Calculated properties

orthorhombic In4AlP4As (Imm2) was studied in hybrid DFT (HSE06), where its cell volume equals 501.6 Å³ and its number of formula units Z equals 2.
tetragonal Sr2TaVO6 (I4/m) was studied in r2SCAN+U, where its cell volume (20 atoms) equals 249.0 Å³.
monoclinic Pt2Ni2Cd3Sn3 (Pm) was studied in DFT (r2SCAN), where its cell volume equals 189.0 Å³, its number of atoms in the cell equals 10 and its volume per atom equals 18.90 Å³.
trigonal BaSrPt2Ga2 (P-3m1) was studied in hybrid DFT (HSE06), where its cell volume equals 153.9 Å³ and its number of formula units Z equals 1.
triclinic BaZrNbSe5 (P1) was studied in DFT (r2SCAN), where its cell volume (Z = 8) equals 1860 Å³.
Cu2ClBr (Pmc21) was studied in DFT-PBEsol, where its cell volume equals 161.0 Å³ and its number of formula units Z equals 2.
rhombohedral CrSbF6 (R-3) was studied in DFT-PBEsol (remark: doubtful: two programs disagree under PBEsol), where its cell volume (hexagonal axes, 24 atoms) equals 362.7 Å³.
Ba3In(BO3)3 (R-3) was studied in DFT (r2SCAN), where its cell volume (hexagonal axes) equals 1330 Å³ and its number of formula units Z equals 6.
Within r2SCAN+rVV10, monoclinic KAsS2 (Cc) is found to have a cell volume of 491.2 Å³, a number of formula units Z of 4 and a volume per atom of 30.70 Å³.
Within SevenNet-0 (machine-learned potential), cubic GaSb (gallium antimonide) (Pa-3) is found to have a cell volume (Z = 8) of 434.9 Å³ and a volume per atom of 27.18 Å³.
trigonal Y2Pt4PbGa (P312) was studied in DFT-PBEsol, where its cell volume (24 atoms) equals 465.8 Å³.
Within DFT (r2SCAN), orthorhombic ordered FrCdBr0.5Cl2.5 (Amm2) is found to have a cell volume (20 atoms) of 648.9 Å³.
Within DFT-PBEsol, cubic Laves phase ZrMn2 is found to have a cell volume of 333.0 Å³ and a number of formula units Z of 8.
Within r2SCAN+rVV10, Y4BCl5 (C2/m) is found to have a cell volume (Z = 2) of 481.6 Å³.
tetragonal Nb4CoSi (P4/mcc) was studied in DFT-PBEsol, where its cell volume equals 188.2 Å³ and its number of atoms in the cell equals 12.
Within DFT (r2SCAN), tetragonal La3RhTe2 (I4/mmm) is found to have a cell volume of 388.4 Å³ and a number of atoms in the cell of 12.
TlBiSe2 (I4/mcm) was studied in PET-OMAD-S (machine-learned potential), where its cell volume equals 454.1 Å³ and its number of atoms in the cell equals 16.
triclinic Cd7Zn8SnTe12Se4 (P1) was studied in HSEsol, where its cell volume equals 946.2 Å³ and its number of formula units Z equals 1.
Within r2SCAN+U, monoclinic RbCrICl2 (Pc) is found to have a cell volume (20 atoms) of 616.2 Å³.
Within PW91, alpha-GeTe (R3m) is found to have a cell volume (hexagonal axes) of 167.5 Å³, a number of formula units Z of 3 and a volume per atom of 27.92 Å³.
trigonal KNaAsH (P3m1) was studied in HISS, where its cell volume equals 99.39 Å³ and its number of atoms in the cell equals 4.
Within AM05+U, Au3VSe4 (P-43m) is found to have a cell volume (Z = 1) of 214.6 Å³.
rhombohedral Fe2CoMn (R3m) was studied in DFT-PBE (remark: doubtful), where its cell volume (hexagonal axes) equals 130.8 Å³ and its number of atoms in the cell equals 12.
Within hybrid DFT (HSE06), orthorhombic V2MoAl (Immm) (remark: doubtful: it relaxed to a cell whose proportions differ from the given one's by over 8%) is found to have a cell volume (8 atoms) of 112.0 Å³.
cubic NiO2 (nickel dioxide) (Fm-3m) was studied in rVV10, where its cell volume equals 106.5 Å³ and its number of formula units Z equals 4.
Within r2SCAN+SOC, tetragonal NbW4Mo5 (P4/mmm) is found to have a cell volume of 159.5 Å³ and a number of formula units Z of 1.
orthorhombic BeSiSb2 (Pna21) was studied in DFT (r2SCAN), where its cell volume equals 392.8 Å³ and its number of formula units Z equals 4.
trigonal K2LiCrBr6 (P-3m1) was studied in r2SCAN+rVV10, where its cell volume equals 283.3 Å³ and its number of formula units Z equals 1.
Within DFT-PBEsol, In5S7 (C2/m) is found to have a cell volume (24 atoms) of 529.8 Å³.
trigonal Pb2SnS3 (P-3m1) was studied in DFT-PBEsol, where its cell volume equals 150.2 Å³ and its number of atoms in the cell equals 6.
tetragonal ordered YSc0.5In0.5N2 (P4/mmm) was studied in DFT (r2SCAN), where its cell volume equals 107.6 Å³ and its number of atoms in the cell equals 8.
orthorhombic CoCu6 (Fmmm) was studied in DFT (r2SCAN), where its cell volume (Z = 4) equals 320.0 Å³.